r2SCAN run on Li₂Nb₄O₁₁ in #15 finished: stiffness coefficient c46 = -7.7 GPa
r2SCAN run on V₁₀Si₆C in #162, neutral vanadium vacancy defect (site 1 of 3), 34-atom supercell, referenced to the pure elements finished: formation energy = 2.20 eV
r2SCAN+rVV10 run on KTl₂Sb in #63 finished: g(EF) = 0.19 per eV per atom
r2SCAN + spin-orbit coupling run on MgSe₂O₅ in #60, valence-band holes finished: thermopower at 300 K for a doping level of 1e+18 cm⁻³ = 566 μV/K, thermopower at 300 K for a doping level of 1e+19 cm⁻³ = 369 μV/K, thermopower at 300 K for a doping level of 1e+20 cm⁻³ = 182 μV/K, thermopower at 300 K for a doping level of 1e+21 cm⁻³ = 53 μV/K
r2SCAN run on Sc₃CuGa₂ in #123 finished: Sc 3d PDOS per atom integrated over occupied states = 1.9, centroid of the occupied Sc 3d PDOS (EF = 0) = -1.91 eV, Cu 3d PDOS per atom integrated over occupied states = 9.7, centroid of the occupied Cu 3d PDOS (EF = 0) = -3.38 eV, Ga 4s PDOS per atom integrated over occupied states = 1.2, centroid of the occupied Ga 4s PDOS (EF = 0) = -6.63 eV
r2SCAN run on Ti₁₂IrIn₃ in #123 finished: bare plasma frequency ωpl = 1.90 eV, vF,rms = 1.77 ×10⁵ m/s, resistivity–mean free path product (ρλ) = 27.6 ×10⁻¹⁶ Ω m², minimum unscreened plasma frequency = 1.58 eV, maximum Drude plasma frequency = 2.05 eV, electrical resistivity times electron mean free path (ρ·λ) for transport along the best axis = 24.6 ×10⁻¹⁶ Ω m²
LDA run on SnGeSe₃ in #148 finished: volume = 23.9 Å3/atom
r2SCAN run on WRu₅ in #38 finished: ħω_p (intraband, unscreened) = 6.32 eV, minimum unscreened ħω_p over polarizations = 5.19 eV, energy of the lowest plasmon mode = 10.98 eV, solar absorptance of an opaque sample = 30 %, fraction of daylight transmitted by a 10-nm-thick film = 8 %, hyperbolic bandwidth = 0.00 eV
HSE06 run on bixbyite In2O3 in Ia-3, Al on In's site next to Mg on In's site (remark: the host may rearrange around Al_In–Mg_In(+1)) finished: net spin moment at charge +1 = 2 Bohr magnetons
r2SCAN+rVV10 run on NaSnP in P63mc finished: mean Bader effective charge QB of Na = 0.83 e, mean Bader effective charge QB of Sn = 0.35 e, mean Bader effective charge QB of P = -1.19 e
r2SCAN+rVV10 run on Cs2AgHgCl6 in I4/mmm finished: electron density-of-states effective mass = 2.9 m_e, effective conduction band density of states (300 K) = 1.2e+20 per cm³, separation between the lowest conduction band and the next one of the same spin = 2.05 eV, effective mass of holes = 0.88 m_e, density of states effective mass of holes = 2.3 m_e, effective density of states in the valence band at 300 K = 8.8e+19 per cm³
r2SCAN+rVV10 run on Hg3PaTe2Cl6 in P21/c finished: nearest-neighbour bond length d(Pa–Cl) = 2.65 angstrom, nearest-neighbour bond length d(Hg–Te) = 2.69 angstrom
r2SCAN+U run on KNa₂UBr₆ in #146 finished: Vzz at the K nucleus = 0.60 ×10²¹ V/m², ηQ(K) = 0.00, magnitude of the K quadrupole coupling constant = 0.879 MHz, highest NQR transition frequency for K = 0.440 MHz
r2SCAN run on Co₄Ni in #11 finished: bulk modulus K = 227 GPa
r2SCAN run on Cu₆Hg₃Sb₄S₁₂ in #146 finished: magnetic moment per atom = 0.00 Bohr magnetons per atom
r2SCAN+U+rVV10 run on CsVCl₃ in #194 finished: mean onsite force constant of the cesium atoms = 26 N/m, mean onsite force constant of the vanadium atoms = 159 N/m, mean onsite force constant of the chlorine atoms = 73 N/m
r2SCAN run on Sc2RuSi2 in C2/m finished: nearest-neighbour bond length d(Ru–Si) = 2.34 angstrom, shortest Si–Si distance = 2.43 angstrom, nearest-neighbour bond length d(Sc–Si) = 2.76 angstrom
r2SCAN run on CoRh₂Ge₄ in #12 finished: Co 3d PDOS per atom integrated over occupied states = 8.0, centroid of the occupied Co 3d PDOS (EF = 0) = -1.91 eV, Rh 4d PDOS per atom integrated over occupied states = 8.4, centroid of the occupied Rh 4d PDOS (EF = 0) = -2.85 eV, Ge 4s PDOS per atom integrated over occupied states = 1.5, centroid of the occupied Ge 4s PDOS (EF = 0) = -8.59 eV
vdW-DF-cx run on VW₄MnZn₆Al₁₂ in #6 finished: calculated density = 7.48 g/cm³, formation energy with respect to competing phases = 19 meV/atom, D(EF) = 0.23 per eV per atom
r2SCAN run on CaNi₃Ga₂ in #191 finished: Im ε_inter at ħω = 0.5 eV = 55, Im ε_inter at ħω = 0.75 eV = 49, Im ε_inter at ħω = 1 eV = 51, Im ε_inter at ħω = 1.25 eV = 30, Im ε_inter at ħω = 1.5 eV = 16, Im ε_inter at ħω = 2 eV = 9.1
HSE06 run on CaAl2S2Se2 in Cccm, neutral Al vacancy, 56-atom cell finished: calculated widest DOS gap near the Fermi level EF = 1.524 eV, calculated energy gap between occupied and unoccupied states = 1.029 eV, total magnetic moment per cell = 1 Bohr magnetons, highest spin magnetic moment among all atomic sites = 0.483 Bohr magnetons
r2SCAN run on Y4MnOSe6 in P63mc, at 300 K finished: lattice thermal conductivity (kL) = 0.66 W m-1 K-1, κ_lat without phonon-isotope scattering = 0.66 W m-1 K-1, κph with boundary scattering for 100 nm grains = 0.59 W m-1 K-1, lattice contribution to the thermal diffusivity = 0.37 mm²/s, volumetric heat capacity at constant volume = 1.79 MJ/(m³ K), anharmonic phonon line width in % of frequency (heat-capacity-weighted average) = 6.6
RPBE run on orthorhombic CuGeO3 in Pmma (remark: it relaxed far from the starting structure) finished: enthalpy of formation = -1.07 eV per atom
PBEsol+DMFT at 600 K, paramagnetic run on BaMnF4 in Cmc21 finished: largest unscreened (instantaneous) local moment along one axis within DMFT = 4.93 Bohr magnetons, largest long-lived local moment along one axis in paramagnetic DMFT = 4.92 Bohr magnetons, paramagnetic bandgap Eg calculated with DMFT = 6.49 eV
HSE06 run on cubic AlAs, aluminum–arsenic divacancy finished: net spin moment at charge +1 = 1 Bohr magnetons, net spin moment at charge 0 = 0 Bohr magnetons, net spin moment at charge -2 = 0 Bohr magnetons
r2SCAN + spin-orbit coupling run on YAgSe₂ in #19, valence-band holes finished: maximum PF/τ at 300 K = 3.1 ×10¹⁰ W/(m K² s), maximum PF/τ at 600 K = 9.0 ×10¹⁰ W/(m K² s), maximum PF/τ at 900 K = 19 ×10¹⁰ W/(m K² s)
r2SCAN+rVV10 run on P6₃mc AlN(101̄0) deposited on P3̄m1 HfSe₂(0001) finished: work of separation W_sep = 0.45 J m⁻², shortest interatomic distance across the interface = 2.71 angstrom, potential step due to the interface dipole = 0.08 eV
r2SCAN with HSE06 band edges run on β-NaGaO₂, Na vacancy defect (remark: further charges may be stable) finished: 300 K emission peak width (FWHM) for capture of a CBM electron by the 0 charge state = 0.63 eV
r2SCAN run on Ti₃V₂Ge₃ in #193 (remark: metallic, and in good metals electrons carry most of the heat) finished: Pugh's ductility index (B/G) = 1.60, longitudinal wave speed cL = 6.46 km s⁻¹, shear-wave speed cs = 3.77 km s⁻¹, Debye-averaged speed of sound = 4.18 km s⁻¹, Debye temp. = 503 K, minimum phonon thermal conductivity = 1.3 W m-1 K-1
r2SCAN run on Al₂GeO₅ in #63, T/K = 600 finished: lattice thermal conductivity (kL) = 5.4 W m-1 K-1, κ_lat without phonon-isotope scattering = 5.4 W m-1 K-1, κph with boundary scattering for 100 nm grains = 4.1 W m-1 K-1, lattice contribution to the thermal diffusivity = 1.4 mm²/s, volumetric heat capacity at constant volume = 3.73 MJ/(m³ K), anharmonic phonon line width in % of frequency (heat-capacity-weighted average) = 7.1
r2SCAN run on CuInAl₄S₈ in #160 finished: powder SHG coefficient = 7.13 pm/V, maximum SHG coefficient d for parallel pump and harmonic polarizations = 10.7 pm/V, Miller's ratio = 0.046 pm/V
HSE06 run on matlockite-type BaHBr finished: calculated bandgap = 4.10 eV